{"formula": "In2ScLa2", "sg": "Immm", "xc": "r²SCAN", "volume per atom [Å³ per atom]": 32}